Simulation summary

* NbW6Mo5 (Immm): DFT-r2SCAN (remark: metallic, and in good metals electrons carry most of the heat) bulk over shear modulus 2.07, longitudinal sound speed 5.70 km/s, transverse sound speed 3.09 km/s, mean sound speed 3.45 km/s, Debye temperature 408 K, minimum lattice thermal conductivity 1.0 W/(m K)
* KAu(IO3)4 (C2): DFT-r2SCAN mean on site force constant (K) 27 N/m, mean on site force constant (Au) 489 N/m, mean on site force constant (I) 571 N/m, mean on site force constant (O) 218 N/m
* Rb3Se2S (No. 189): r2SCAN+rVV10 field gradient Vzz (Se) 62.3 ×10²¹ V/m², field gradient's asymmetry (Se) 0.00, field gradient Vzz (S) 28.1 ×10²¹ V/m², field gradient's asymmetry (S) 0.00, quadrupole coupling size (S) 47.1 MHz, highest NQR line (S) 23.6 MHz
* Ca3Mg2Cu2Sb4 (P-3m1): r2SCAN + spin-orbit coupling valence spin splitting 0.00 meV, valence spin splitting coefficient α 0.00 eV Å, conduction spin splitting 0.00 meV, conduction spin splitting coefficient α 0.00 eV Å
* CaAs (No. 189), vacancy on the Ca sublattice, 3g site at (0.65, 0, 0.5), under growth conditions most favorable to the defect: r2SCAN+rVV10 with HSE06 band edges (remark: further charges may be stable) formation energy with Fermi level at valence band top (charge -1) 1.81 eV, formation energy with Fermi level at valence band top (charge -2) 2.27 eV
* Cu6Zn2Al (C2/m): DFT-r2SCAN states at the Fermi level 0.26 per eV per atom
* rhombohedral tricalcium silicate (No. 160), vacancy on the O sublattice, 3a position with (x, y, z) = (0, 0, 0.94): r2SCAN with HSE06 band edges (remark: further charges may be stable; The perfect crystal gains by a distortion that a defect or a carrier set off in another calculation, so it is probably unstable at 0 K, and these numbers are for the undistorted form) emission width at 300 K (hole capture at charge +1) 0.79 eV
* MgZrWO6 (No. 102): DFT-r2SCAN electron Frohlich coupling 4.99, electron polaron binding 407 meV, hole Frohlich coupling 3.61, hole polaron binding 292 meV, hole polaron mass 4.7 m_e, mean longitudinal polar phonon 77 meV
* α-aluminium oxide, Ru-on-Al substitution, at the allowed chemical potentials that minimize its formation energy: r2SCAN with HSE06 band edges (remark: further charges may be stable) formation energy with Fermi level in mid gap 1.68 eV
* CaLa2GaN (No. 123): r2SCAN+rVV10 field gradient Vzz (Ca) -7.46 ×10²¹ V/m², field gradient's asymmetry (Ca) 0.00, quadrupole coupling size (Ca) 7.36 MHz, highest NQR line (Ca) 1.58 MHz, field gradient Vzz (La) -26.2 ×10²¹ V/m², field gradient's asymmetry (La) 0.18
* rhombohedral RbNdO2(0001)/rhombohedral BaNiF6(11-20) interface: r2SCAN+rVV10 with HSE06 band edges (remark: 4f levels left out) valence offset (film less substrate) 2.90 eV, conduction offset (film less substrate) 3.70 eV
* SmMgGa (No. 189): DFT-HSE06 undoped Seebeck coefficient (a, 300 K) -4 μV/K, undoped Seebeck coefficient (a, 600 K) -12 μV/K, undoped Seebeck coefficient (a, 900 K) -28 μV/K, undoped Seebeck coefficient (c, 300 K) -26 μV/K, undoped Seebeck coefficient (c, 600 K) -38 μV/K, undoped Seebeck coefficient (c, 900 K) -32 μV/K
* non-crystalline Sb10Se11Te79: r2SCAN with HSE06's shift (remark: a learned potential made the glass) refractive index at 1550 nm 4.959
* BaLaPd2P2 (No. 164): WC density of states within about 0.2 eV of the Fermi level 0.264 states/eV per atom
* TiRu5Ga4 (No. 123): DFT-r2SCAN states at the Fermi level per eV per atom of its element (Ti 3d) 0.28, states at the Fermi level per eV per atom of its element (Ru 4d) 1.20, states at the Fermi level per eV per atom of its element (Ga 4s) 0.009, states at the Fermi level per eV per atom of its element (Ga 4p) 0.14
* La6CoSn2 (No. 225): DFT-r2SCAN states at Fermi level with spin-orbit coupling 0.64 per eV per atom
* C24H40O6 (No. 2): r2SCAN+rVV10 electron mass (at 11° from the normal to the ac plane) 3.4 m_e, electron mass (at 15° from a) 9.2 m_e, electron mass (at 15° from the normal to the ab plane) 21 m_e
* I4/mcm Ta2Ni(110) on P63/mmc LaSeF(0001): r2SCAN+rVV10 (remark: this method failed a lab check: work of separation) work of separation 1.82 J/m²
* Mn2CoNi (Fm-3m), start: r²SCAN: G0W0@r2SCAN lifetime of electrons at 2 eV by G0W0 12.7 fs, inelastic mean free path of electrons at 2 eV by G0W0 4.5 nm, lifetime of holes at 2 eV by G0W0 4.9 fs, inelastic mean free path of holes at 2 eV by G0W0 0.9 nm, inelastic mean free path of electrons at 5 eV by G0W0 0.9 nm, ratio of majority to minority electrons' paths at 2 eV by G0W0 5.3
* Zr2ZnIn (No. 47): DFT-PBEsol energy of formation -0.3 eV per atom
* Zr3Ir2CuZnGa2 (No. 38): DFT-r2SCAN calculated band gap with spin-orbit coupling 0.00 eV
* Mg2Au2Ga (No. 127): DFT-r2SCAN shear modulus 25.4 GPa, Young's modulus 69.1 GPa, Poisson ratio 0.36, density 9.19 g/cm³, hydrostatic bulk modulus 79.4 GPa, universal anisotropy index 2.1
* BaYCo4O7 (Y-114) (No. 9): r2SCAN+U net moment 0.1 μB per atom
* LaAgZn2 (Fm-3m): DFT-r2SCAN unscreened plasma energy of free electrons 3.62 eV, lowest plasmon 11.94 eV, plasmonic quality −ε1/ε2 at 633 nm 0.34, sunlight absorbed by an opaque piece 40 %, daylight through a 10 nm film 26 %, mean interband ε2 from 800 to 2500 nm 36